Computed values

Bi2Rb3CsO5 in Cm, #8 / r2SCAN / energy above hull 32 meV/atom / cohesive energy 3.41 eV/atom / density 5.23 g/cm³ / formation energy with spin-orbit coupling -1.384 eV/atom
Nb3YS6 in P63/mcm, #193 / r2SCAN + spin-orbit coupling (remark: The undoped crystal's own electrons and holes change the coefficient by 10 μV/K or more up to 10¹⁸ per cm³ at 600 K and up to 10¹⁹ at 900 K, and the second set's often at heavier doping and lower temperature too. Those values hang on the gap, and on giving electrons and holes the same relaxation time. r2SCAN usually makes a gap too narrow. HSE06 gives these bands a gap of 0.85 eV) / undoped conductivity over relaxation time (a, 300 K) 6.9e-05 ×10¹⁸ per Ω m s / undoped conductivity over relaxation time (a, 600 K) 0.029 ×10¹⁸ per Ω m s / undoped conductivity over relaxation time (a, 900 K) 0.29 ×10¹⁸ per Ω m s / undoped conductivity over relaxation time (c, 300 K) 0.00010 ×10¹⁸ per Ω m s / undoped conductivity over relaxation time (c, 600 K) 0.040 ×10¹⁸ per Ω m s / undoped conductivity over relaxation time (c, 900 K) 0.35 ×10¹⁸ per Ω m s
AgPd2IrSc4 in R-3m, #166 / r2SCAN / mean Bader charge (Sc) 1.60 e / mean Bader charge (Ir) -2.17 e / mean Bader charge (Pd) -1.51 e / mean Bader charge (Ag) -1.19 e
W6B3C in Amm2, #38 / vdW-DF / volume 12.0 Å³/atom